Calculated properties

Pd<sub>3</sub>V (#194)
functional: HSE06
net spin moment: 0.00 Bohr magnetons per atom

mercury(II) orthoborate (#167)
functional: r2SCAN+SOC
spin splitting ΔE<sub>VB</sub>: 0.00 meV
α (VB spin splitting): 0.00 eV Å
energy separation of the spin-split conduction bands: 0.00 meV
conduction-band spin-splitting coefficient α: 0.00 eV Å

AgLaSSe<sub>2</sub>Sr (#63)
functional: r2SCAN+SOC
undoped electrical conductivity over relaxation time along the a axis at 900 K: 5.9e-05 ×10¹⁸ per Ω m s
b-axis electrical conductivity per relaxation time σ/τ of the undoped material at 900 K: 4.1e-05 ×10¹⁸ per Ω m s
undoped electrical conductivity over relaxation time along the c axis at 900 K: 1.9e-05 ×10¹⁸ per Ω m s

K<sub>2</sub>Si<sub>8</sub>Sr<sub>3</sub> (#215)
functional: r2SCAN
E<sub>f</sub>: -0.20 eV per atom

HfO<sub>6</sub>TaTl (#102)
functional: r2SCAN
distance to the convex hull: 50 meV per atom
cohesive energy (E<sub>coh</sub>): 6.37 eV per atom
ρ: 9.45 g/cm3
E<sub>form</sub> (SOC): -2.639 eV per atom

BaCuFeCmO<sub>5</sub> (#99)
functional: r2SCAN+U
n(Ba 5p) per atom summed over filled states: 5.9
barycentre of the filled part of the Ba 5p band referenced to the valence band edge E<sub>v</sub>: -11.85 eV
n(Cu 3d) per atom summed over filled states: 9.2
barycentre of the filled part of the Cu 3d band referenced to the valence band edge E<sub>v</sub>: -4.29 eV
n(Fe 3d) per atom summed over filled states: 5.7
barycentre of the filled part of the Fe 3d band referenced to the valence band edge E<sub>v</sub>: -6.06 eV

TaB/AlGaN<sub>2</sub>(0001)
functional: r2SCAN with HSE06 band edges
remark: this method failed its lab check
barrier height Φ<sub>Bn</sub>: 2.00 eV
barrier height Φ<sub>Bp</sub>: 2.18 eV

CsRbTlInO4 (P2/m)
functional: LDA
remark: doubtful: it includes the strain energy of another functional's geometry
E<sub>f</sub>: -1.56 eV per atom

Ag2ZnSiTe4 (I-4)
functional: HSE06+D3
calculated band gap E<sub>g</sub>: 1.73 eV

CuO<sub>8</sub>PtRu<sub>2</sub> (#71)
functional: PBEsol
ρ: 7.883 g/cm3
⟨d<sub>NN</sub>⟩: 1.920 Å
cell length a: 6.196 Å
unit cell dimension b: 6.269 Å
c-axis lattice parameter: 6.387 Å
Cu-site bond length averaged over the 6 nearest neighbours: 2.002 Å

normal spinel magnesium orthostannate (#227), valence-band holes
functional: HSE06+SOC
maximum S²σ/τ at 300 K: 28 ×10¹⁰ W/(m K² s)
maximum S²σ/τ at 600 K: 57 ×10¹⁰ W/(m K² s)
maximum S²σ/τ at 900 K: 73 ×10¹⁰ W/(m K² s)

B<sub>4</sub>MoW<sub>3</sub> (#44)
functional: r2SCAN
shortest B–B distance: 1.88 Å
shortest W–B distance: 2.31 Å
shortest Mo–B distance: 2.32 Å